SrCu4BiP2 in P4/mmm | r2SCAN | mean Bader basin volume (Sr): 18.1 Å³ | mean Bader basin volume (Cu): 14.3 Å³ | mean Bader basin volume (Bi): 28.3 Å³ | mean Bader basin volume (P): 22.0 Å³
Al8CrIr2 in Immm | r2SCAN | states at the Fermi level per eV per atom of its element (Cr 3d): 0.41 | states at the Fermi level per eV per atom of its element (Ir 5d): 0.10 | states at the Fermi level per eV per atom of its element (Al 3p): 0.066
InN2STi4 in P-6m2, (11-20) plane strained biaxially by -1.2% | r2SCAN | theoretical band gap: 0.00 eV
Hf2K3LiS6 in C2/m | HSE06 | theoretical band gap: 3.03 eV
Cs3O6PuSr2 in C2/m | r2SCAN+U | magnetisation: 0.14 T
Se4TeTi2V in P-1 | r2SCAN+rVV10 | formation energy: -1.15 eV per atom
HfSe2(0001)/SiS2(100) heterostructure | r2SCAN+rVV10 with HSE06 band edges | valence offset (film less substrate): 1.19 eV | conduction offset (film less substrate): -1.68 eV
AlSe in P63/mmc | rev-vdW-DF2 | volume: 25.1 Å³ per atom
cubic CdSe(110)/AgInSe2(110) heterostructure | HSE06 (remark: not checked against measurements) | valence offset (film less substrate): -0.34 eV | conduction offset (film less substrate): 0.15 eV
MgN2Ta in I41/amd | r2SCAN | volume: 10.2 Å³ per atom
As3SbSe6 in P21/m, electrons as charge carriers | HSE06 + SOC | Seebeck coefficient at 900 K (doping 1e+18 per cm³): -481 μV/K | Seebeck coefficient at 900 K (doping 1e+19 per cm³): -353 μV/K | Seebeck coefficient at 900 K (doping 1e+20 per cm³): -165 μV/K | Seebeck coefficient at 900 K (doping 1e+21 per cm³): -55 μV/K
Ga4Mg2Sc3 in C2/m | r2SCAN | shear modulus: 47.5 GPa | Young's modulus: 117 GPa | Poisson ratio: 0.23 | density: 4.51 g/cm³ | hydrostatic bulk modulus: 69.9 GPa | universal anisotropy index: 0.66
AlCaHfO6Y in P-1 | HSE06 | theoretical least direct gap: 6.69 eV | theoretical band gap with spin-orbit coupling: 6.61 eV
SrLa2Te3 in Immm | r2SCAN+rVV10 | volume: 34.5 Å³ per atom
K2PbO3 in Pnma | r2SCAN shifted to the HSE06 gap | theoretical onset above band gap: 0.06 eV | onset of direct absorption at 10 per μm: 3.40 eV | direct absorption at 589 nm: 0.00 per μm | efficiency of an ideal solar cell 0.5 μm thick by direct absorption: 6.7 %
AlRu4Ta3 in R-3m, (11-20) surface, thickness t = 6.6 Å | r2SCAN+rVV10 | theoretical band gap: 0.00 eV